In2AlPS3 in Cm by AFQMC on cohesion (against r²SCAN+rVV10) => AFQMC correction to the cohesive energy -0.04 eV atom⁻¹
Sc3CBi in Cmmm by r²SCAN => Sc 3d partial density of states at the Fermi level per eV per Sc atom 0.72, C 2p partial density of states at the Fermi level per eV per C atom 0.056, Bi 6s partial density of states at the Fermi level per eV per Bi atom 0.012, Bi 6p partial density of states at the Fermi level per eV per Bi atom 0.074
monoclinic calcium acetylide-III by HSE06+BSE => binding energy of the first direct exciton 0.831 eV, refractive index at 589 nm including excitonic effects 2.060 [lab value: CaC2 (tetragonal, I4/mmm): refractive index = 1.75 (at 589 nm, single value)]
Ca4Ir8As7 in P21/m by r²SCAN => Ir 5d PDOS per atom integrated over occupied states 8.0, centroid of the occupied Ir 5d PDOS (E_F = 0) -3.18 eV, As 4s PDOS per atom integrated over occupied states 1.6, centroid of the occupied As 4s PDOS (E_F = 0) -12.41 eV, As 4p PDOS per atom integrated over occupied states 3.7, centroid of the occupied As 4p PDOS (E_F = 0) -4.85 eV
cobalt(II) orthosilicate in Imma by r²SCAN+U => Weiss constant θ 3.4 K [lab value: Co2SiO4 (orthorhombic, Pnma): Curie-Weiss temperature = -65 K]
TiW(100) [Fd-3m] [bcc (100)] deposited on GeTe(100) [Fm-3m] by r²SCAN+rVV10 => shortest distance across the interface 2.45 Å, dipole-induced potential shift at the interface -0.75 eV
La6SnSe5 in C2/m by r²SCAN+rVV10 => La 5d partial density of states at the Fermi level per eV per La atom 0.66, La 4f partial density of states at the Fermi level per eV per La atom 0.15, Sn 5s partial density of states at the Fermi level per eV per Sn atom 0.002, Sn 5p partial density of states at the Fermi level per eV per Sn atom 0.21, Se 4p partial density of states at the Fermi level per eV per Se atom 0.056
LaAu2Zn6 in P4/mmm by r²SCAN => ρλ along the worst axis 24.7 ×10⁻¹⁶ Ω m²
Sr2CuAu2 in C2/m by r²SCAN => E_form -0.6 eV atom⁻¹
BiInTeO6 in P-31c by r²SCAN => B_0 138 GPa
cubic potassium cesium antimonide by r²SCAN+rVV10 => elastic tensor component C11 26.0 GPa, elastic tensor component C12 10.8 GPa, elastic tensor component C44 13.9 GPa
Ca4Ir7Sb6 in Im-3m by r²SCAN => calculated E_gap 0.0 eV
carbon disulphide in Cmce, under 1.5 GPa by rVV10 (remark: doubtful) => electron effective mass m* 0.70 m_e
thorium nitride fluoride in R-3m, thorium self-interstitial (Th_{i}) by HSE06 (remark: further charges may be stable) => (0/+) level relative to the valence band maximum 2.47 eV, (0/+) level's depth below the conduction band minimum 0.81 eV
SrMgSnBr6 in P42nm by r²SCAN+rVV10 => calculated E_gap 3.5 eV
rock-salt zirconium monosulfide in Fm-3m by LDA (remark: doubtful) => electronic density of states near the Fermi level (within about 0.2 eV) 0.664 states/eV per atom